Simulation summary

* In₂Sb₄O₈BrCl (I4/mmm): optB88-vdW (remark: doubtful: the cell and its end members may not have kept one structure) excess enthalpy over a mechanical mixture of P4/mmm InSb₂O₄Br and P4/mmm InSb₂O₄Cl 2.131 meV atom⁻¹